Computed values

| Formula | Symmetry | Functional | Remark | E$_{mix}$ (ref. MgSn$_3$O$_4$ and MgGe$_3$O$_4$, both I4mm) [meV per atom] |
|---|---|---|---|---|
| SnMgGe$_2$O$_4$ | #107 | rVV10 | doubtful: the cell and its end members may not have kept one structure | 6.961 |